Crystal; Symmetry; Theory; Volume [Å³ per atom]
In2 Ir3 Ta1; P4/mmm, #123; r2SCAN; 16.5
Ba1 Pd1 S2; Cmcm, #63; optB88-vdW; 26.0
BaPt2Ge2; C2/m; r2SCAN; 23.2
C8H20N4P2S2; P21/c, #14; r2SCAN+rVV10; 10.1
Ir1 Ta6 W5; Immm, #71; r2SCAN; 16.6
Al2 W1 Zn1; I4/mmm, #139; r2SCAN; 14.6
Ac1 Ni2 Si2; C2/c, #15; r2SCAN; 17.4
ZnGaAlS4; I-4; SevenNet-0 (machine-learned potential); 21.6
Co1 In1 Rh1 Zr1; F-43m, #216; r2SCAN; 16.4
Cd1 Mg1 S1 Se2 Sn1; Cm, #8; HSE06; 22.7
Ag1 Au7 Cu1 Sn3; Imm2, #44; PBEsol; 18.0
N1 Re2; P63/mmc, #194; r2SCAN; 11.4